DFT results

According to r²SCAN, Pt2RuNi (Pmmm) has a cell volume V (4 atoms) of 55.44 Å³. At the GGA-PBE level, Ga2ZnCo (P-42_1m) shows a cell volume V of 254.7 Å³ and a number of atoms in the cell of 16.